## Rb2PdF6 [Fm-3m, no. 225]
DFT-r2SCAN results
theoretical minimum direct band gap: 2.82 eV

## C42Bi2O3 [P3, no. 143]
r2SCAN+rVV10 results
theoretical minimum direct band gap: 0.17 eV